[PET-OMat-S (machine-learned potential)] Fe5NiSnGe (Amm2): unit cell volume (Z = 2) = 206.7 Å³
[MACE-MPA-0 (machine-learned potential)] NbAsBr (Cm) (remark: doubtful: it relaxed to a cell whose proportions differ from the given one's by over 8%): cell volume = 428.5 Å³, number of formula units Z = 6, volume per atom = 23.80 Å³
[r²SCAN+U] FeV3O8 (P1): cell volume V (12 atoms) = 121.4 Å³
[r2SCAN meta-GGA] BaNi5Ge2 (Immm): conventional cell volume (16 atoms) = 247.0 Å³
[DFT (PBEsol)] Sc3As2Se (P63/mmc): volume of the conventional unit cell (12 atoms) = 239.7 Å³
[r2SCAN meta-GGA] PbZnCd2SSe3 (Pm): unit cell volume = 222.5 Å³, number of formula units Z = 1, volume per atom = 27.81 Å³
[PET-MAD-S 1.6 (machine-learned potential)] TaAgGa (P4/nmm): conventional cell volume (6 atoms) = 102.4 Å³
[r²SCAN+rVV10] Ca3Bi2O (Cmcm): cell volume V = 631.7 Å³, number of atoms in the cell = 24, volume per atom = 26.32 Å³
[DFT (PBEsol)] ScCa2TaO6 (Fm-3m): conventional cell volume (Z = 4) = 511.3 Å³
[r²SCAN+rVV10] LaYIn2Se4 (P2/m): cell volume = 237.0 Å³, number of atoms in the cell = 8
[r2SCAN meta-GGA] Sm2Ru3Ge5 (Ibam): unit cell volume (Z = 4) = 714.8 Å³
[DFT (PBEsol)] Ag (Fm-3m): unit cell volume = 66.60 Å³, number of atoms in the cell = 4, volume per atom = 16.65 Å³
[r²SCAN+D3] CaMn2O4 (Pbcm): unit cell volume = 300.4 Å³, number of atoms in the cell = 28
[DFT (PBEsol)] Li5Fe6P6 (Cmm2): conventional cell volume (34 atoms) = 462.1 Å³
[DFT (PBE)] Mg2AlTaO6 (P4/mmm): volume of the unit cell = 114.2 Å³, number of atoms in the cell = 10
[r2SCAN meta-GGA] Y8P3S4 (C2/m): cell volume V (30 atoms) = 689.4 Å³